- Ba2YFeO5 (P21/c): r2SCAN+U vibrational entropy S_vib at T = 50 K 25.2 J/(mol K), vibrational entropy S_vib at T = 100 K 76.5 J/(mol K), vibrational entropy S_vib at T = 200 K 170.1 J/(mol K), vibrational entropy S_vib at T = 298 K 241.2 J/(mol K), vibrational entropy S_vib at T = 600 K 383.4 J/(mol K), vibrational entropy S_vib at T = 1000 K 494.1 J/(mol K)